Computed values

At the r²SCAN level, Fe5AlSi4 (P2_12_12_1) shows a bulk modulus of 195 GPa.

According to r²SCAN, Mg4VO5 (P-3m1) has a volume of 9 Å³ per atom.

According to r²SCAN, Ca4SiN4 (P2_1/c) has an elastic constant (C46) of 19.3 GPa.

According to r²SCAN, ZrFeP (P-62m) has a mean Bader basin volume (Zr) of 12.9 Å³, a mean Bader basin volume (Fe) of 12.6 Å³ and a mean Bader basin volume (P) of 17.9 Å³.